{"compound": "NdN(100) (Fm-3m)/ZnCr2O4(100) (Fd-3m)", "method": "r2SCAN+rVV10 with HSE06 band edges", "remark": "4f levels left out", "valence offset (film less substrate) [eV]": 1.98, "conduction offset (film less substrate) [eV]": -1.78}
{"compound": "CdS(100) (F-43m)/CdSnAs2(100) (I-42d), coincidence cell 3", "method": "r2SCAN+rVV10 with dielectric-dependent hybrid r2SCAN band edges", "remark": "not checked against measurements", "valence offset (film less substrate) [eV]": -1.91, "conduction offset (film less substrate) [eV]": 0.51}